{"compound": "CoLaSb2(1 0 0) slab", "space_group": "P4/nmm, No. 129", "system": "t_film = 10.9 Å", "method": "WC", "remark": "doubtful: it includes the strain energy of another functional's geometry", "surface formation energy [J m-2]": 1.1}
{"compound": "Mo3Nb(0001) slab", "space_group": "R-3m, No. 166", "system": "t_film = 5.5 Å", "method": "PET-MAD-S 1.6 (machine-learned potential)", "surface formation energy [J m-2]": 3.0}
{"compound": "BiCY3(1 0 0) slab", "space_group": "P4/mbm, No. 127", "system": "t_film = 3.4 Å", "method": "PET-OMAD-S (machine-learned potential)", "remark": "doubtful", "surface formation energy [J m-2]": 1.1}
{"compound": "Mg5Zn6(0 8 1) slab", "space_group": "Cmmm, No. 65", "method": "r²SCAN", "surface formation energy [J m-2]": 0.8}
{"compound": "L12 Pd3V(1 1 1) slab", "method": "r²SCAN", "surface formation energy [J m-2]": 1.6}
{"compound": "Hf4N5Nb(1 0 0) slab", "space_group": "I4/m, No. 87", "method": "r²SCAN", "surface formation energy [J m-2]": 2.1}
{"compound": "AlAsIn2Se3(2 0 1) slab", "space_group": "Cm, No. 8", "method": "r2SCAN+rVV10", "surface formation energy [J m-2]": 0.6}
{"compound": "Co3Ta(1 0 0) slab", "space_group": "I4/mmm, No. 139", "system": "t_film = 5.4 Å", "method": "r²SCAN", "remark": "doubtful", "surface formation energy [J m-2]": 2.5}
{"compound": "Ca2IN(0001) slab", "space_group": "P63/mmc, No. 194", "system": "half a layer of I termination above Ca", "method": "r²SCAN", "surface formation energy [J m-2]": 0.3}
{"compound": "PbHg26Cd6Se32", "space_group": "P-43m", "system": "(100) surface", "method": "r2SCAN+rVV10", "surface formation energy [J m-2]": 0.3}
{"compound": "AgGaP4Si2(1 0 1) slab", "space_group": "I-4, No. 82", "method": "r2SCAN+rVV10", "remark": "may be polar", "surface formation energy [J m-2]": 1.1}
{"compound": "Ge2RuSc6(10-10) slab", "space_group": "P-62m, No. 189", "system": "t_film = 18.7 Å", "method": "r²SCAN", "surface formation energy [J m-2]": 1.3}
{"compound": "CuMoO4", "space_group": "Cmcm", "system": "(110) surface, 4.8 Å film", "method": "PET-OMat-S (machine-learned potential)", "surface formation energy [J m-2]": 0.2}
{"compound": "Sr3Ga2P4", "space_group": "C2/c", "system": "(101) surface", "method": "r2SCAN+U", "surface formation energy [J m-2]": 0.5}
{"compound": "CaCuSi2", "space_group": "Cmcm", "system": "(111) surface", "method": "r²SCAN", "surface formation energy [J m-2]": 1.0}
{"compound": "Ge7Y3(1 3 1) slab", "space_group": "Cmmm, No. 65", "method": "r²SCAN", "surface formation energy [J m-2]": 0.8}